Simulation summary

1. magnesium germanium nitride (MgGeN₂) (Cm), Mg_Ge defect, crystallographic site 2a located at 0.75, 0, 0.27: r2SCAN with HSE06 band edges (remark: further charges may be stable) unpaired electrons (charge -1) 1, unpaired electrons (charge -2) 0.00
2. Au₃ScO₆ (gold scandium oxide) (P1̄), Oᵢ defect: r2SCAN with HSE06 band edges (remark: further charges may be stable) unpaired electrons (charge 0) 0.00, unpaired electrons (charge -1) 1
3. LiVO2(TeO3) (P212121), N on O's site, site 4a at 0.18 0.68 0.08: r2SCAN with HSE06 band edges unpaired electrons (charge +3) 2, unpaired electrons (charge +2) 1, unpaired electrons (charge +1) 0.00, unpaired electrons (charge -1) 0.00
4. Ga₃AlN₄ (gallium aluminum nitride) (Cm), N_Al defect: r2SCAN with HSE06 band edges unpaired electrons (charge +2) 0.00, unpaired electrons (charge +1) 1, unpaired electrons (charge 0) 0.00, unpaired electrons (charge -1) 1, unpaired electrons (charge -2) 0.00
5. Zn₃TeS₂ (Cc), Teᵢ defect: r2SCAN with HSE06 band edges unpaired electrons (charge +2) 0.00, unpaired electrons (charge +1) 1, unpaired electrons (charge 0) 0.00
6. SrAl₂GeO₆ (C2/c), V_Sr defect: r2SCAN with HSE06 band edges (remark: further charges may be stable) unpaired electrons (charge -1) 1, unpaired electrons (charge -2) 0.00
7. MgZnSeS (P3m1), Li_Zn defect: r2SCAN with HSE06 band edges unpaired electrons (charge +1) 0.00, unpaired electrons (charge 0) 1, unpaired electrons (charge -1) 0.00
8. CsAsSe2 (Pbca), F on Se's site, site 8c at 0.14 0.03 0.42: r2SCAN+rVV10 with HSE06 band edges unpaired electrons (charge +1) 0.00, unpaired electrons (charge 0) 1, unpaired electrons (charge -1) 0.00
9. RbPt2S3 (R-3m), Br on S's site: r2SCAN with HSE06 band edges unpaired electrons (charge +1) 0.00, unpaired electrons (charge 0) 1, unpaired electrons (charge -1) 0.00
10. Tl₃Cu₃Ta₂S₈ (thallium copper tantalum sulfide) (C2), Ta_Cu defect, Wyckoff site 4c, atomic coordinates 0.13, 0.25, 0.68: r2SCAN+rVV10 with HSE06 band edges unpaired electrons (charge +3) 1, unpaired electrons (charge +1) 1, unpaired electrons (charge 0) 0.00, unpaired electrons (charge -1) 1
11. TiO2-II (Pbcn), interstitial Ti: r2SCAN with HSE06 band edges (remark: further charges may be stable) unpaired electrons (charge +4) 0.00, unpaired electrons (charge +3) 1, unpaired electrons (charge +2) 0.00, unpaired electrons (charge +1) 1
12. BaZrO3 (I4/mcm), Al on Zr's site: r2SCAN with HSE06 band edges unpaired electrons (charge +2) 1, unpaired electrons (charge 0) 1, unpaired electrons (charge -1) 0.00
13. Ag₂BeGeSe₄ (I4̄), Li_Be defect: r2SCAN with HSE06 band edges unpaired electrons (charge 0) 1, unpaired electrons (charge -1) 0.00
14. lithium aluminum nitride (Li₃AlN₂) (Ia3̄), Al_N defect, on the 24d position, fractional coordinates 0.22, 0, 0.25: r2SCAN with HSE06 band edges (remark: further charges may be stable) unpaired electrons (charge +4) 0.00, unpaired electrons (charge +3) 1, unpaired electrons (charge 0) 2, unpaired electrons (charge -1) 1
15. m-hafnium dioxide, Mg_Hf defect: r2SCAN with HSE06 band edges (remark: further charges may be stable) unpaired electrons (charge 0) 0.00, unpaired electrons (charge -1) 1, unpaired electrons (charge -2) 0.00
16. RbIn₅S₈ (rubidium indium sulfide) (C2/m), Hᵢ defect: r2SCAN with HSE06 band edges (remark: further charges may be stable) unpaired electrons (charge +1) 0.00, unpaired electrons (charge 0) 1
17. beta-carborundum, Cu_C defect: r2SCAN with HSE06 band edges (remark: further charges may be stable) unpaired electrons (charge +3) 0.00, unpaired electrons (charge +2) 1
18. Cu₂Ga₂SeS₃ (C2), V_Se defect: r2SCAN with HSE06 band edges unpaired electrons (charge +2) 0.00, unpaired electrons (charge 0) 0.00, unpaired electrons (charge -1) 1, unpaired electrons (charge -2) 0.00
19. K₄BeP₂ (potassium beryllium phosphide) (R3̄m), Beᵢ defect: r2SCAN+rVV10 with HSE06 band edges unpaired electrons (charge +2) 0.00, unpaired electrons (charge +1) 1, unpaired electrons (charge 0) 0.00
20. 15R-zinc(II) sulfide, V_Zn defect, crystallographic site 3a located at 0, 0, 0: r2SCAN with HSE06 band edges (remark: further charges may be stable) unpaired electrons (charge +2) 0.00, unpaired electrons (charge -1) 1, unpaired electrons (charge -2) 0.00
21. Ba₃Sn₂O₇ (barium tin oxide) (I4/mmm), Al_Sn defect: r2SCAN with HSE06 band edges (remark: further charges may be stable) unpaired electrons (charge 0) 1, unpaired electrons (charge -1) 0.00
22. rock-salt BaO (Fm-3m), Na on Ba's site: r2SCAN with HSE06 band edges unpaired electrons (charge +1) 0.00, unpaired electrons (charge 0) 1, unpaired electrons (charge -1) 0.00
23. Cu2HgSiTe3S (Cm), Si vacancy: r2SCAN+rVV10 with HSE06 band edges unpaired electrons (charge +2) 0.00, unpaired electrons (charge 0) 0.00, unpaired electrons (charge -2) 0.00, unpaired electrons (charge -3) 1
24. lutetium orthotantalate (LuTaO₄) (I4₁/a), Ti_Ta defect: r2SCAN with HSE06 band edges (remark: further charges may be stable) unpaired electrons (charge +1) 0.00, unpaired electrons (charge -1) 0.00, unpaired electrons (charge -2) 1